Cu3Ag2Al8 (space group #65)
functional: r2SCAN meta-GGA
conventional cell volume (26 atoms): 418.3 Å³

Sr6Te3S2Se (space group #5)
functional: r2SCAN+D3(BJ)-ATM
conventional cell volume (Z = 2): 783.2 Å³

WRuIr2 (space group #119)
functional: PET-OMat-S (machine-learned potential)
conventional cell volume (Z = 2): 117.3 Å³
volume per atom: 14.67 Å³

Ba2PdCmO6 (space group #225)
functional: r2SCAN meta-GGA
conventional cell volume: 589.2 Å³
number of atoms in the cell: 40
volume per atom: 14.73 Å³

ordered Ga0.5Al0.5N (space group #156)
functional: rSCAN
conventional cell volume (4 atoms): 44.21 Å³

Ca2BiSbO6 (space group #12)
functional: SevenNet-l3i5 (machine-learned potential)
conventional cell volume: 287.8 Å³
number of formula units Z: 2
volume per atom: 14.39 Å³

CaRh2GaSi (space group #129)
functional: r2SCAN+SOC
conventional cell volume (10 atoms): 171.1 Å³
volume per atom: 17.11 Å³

Ba2ZrS2Te2 (space group #139)
functional: DFT (PBEsol)
conventional cell volume (14 atoms): 426.1 Å³
volume per atom: 30.43 Å³